Computed values

- Ag2ZnGeSe3S (space group Cm): DFT-HSE06 cell volume (Z = 2) 387.9 Å³, volume per atom 24.24 Å³
- chalcopyrite MgSnP$_{2}$: GAM cell volume (Z = 4) 402.6 Å³, volume per atom 25.16 Å³
- NbV3Ni4 (space group I4mm): DFT-HSE06 cell volume (16 atoms) 197.4 Å³
- bismuth rhenium oxide Bi$_{2}$Re$_{3}$O$_{12}$ (space group #164): DFT-r2SCAN cell volume (17 atoms) 292.9 Å³
- Ti2MoNi (space group P4/mmm): EAM (force field) cell volume 62.00 Å³, number of formula units Z 1, volume per atom 15.50 Å³
- Nb$_{3}$V$_{5}$Pd intermetallic (space group #44): DFT-r2SCAN cell volume (Z = 2) 271.7 Å³
- MoSSe (space group #187): rev-vdW-DF2 cell volume 115.8 Å³, number of atoms in the cell 6
- Be$_{2}$TeO (space group #65): TM cell volume 225.1 Å³, number of atoms in the cell 16